* tetragonal Al2FeSe4 [I-4, No. 82]: DFT-r2SCAN bulk over shear modulus 2.20, longitudinal sound speed 4.02 km/s, transverse sound speed 2.14 km/s, mean sound speed 2.39 km/s, Debye temperature 245 K, minimum lattice thermal conductivity 0.55 W/(m K)